* TaFe4Ru (F-43m): DFT-r2SCAN site-projected magnetic moment of Ta -0.47 μB, site-projected magnetic moment of Fe 2.69 μB, site-projected magnetic moment of Ru 1.36 μB
* NaIrTe2 (R3m): DFT-PBEsol C13 28.82 GPa, C33 49.98 GPa, C44 4.02 GPa, Poisson's ratio νH in the Hill approximation 0.362
* CuAl3As2Te2 (P-4m2): r2SCAN+rVV10 density 4.60 g/cm3, decomposition energy (negative if stable) 14 meV/atom, cohesive energy of the solid 3.80 eV atom⁻¹
* Ca5SnCl12 (C2/m): r2SCAN+rVV10 average volume per atom 27.7 A^3/atom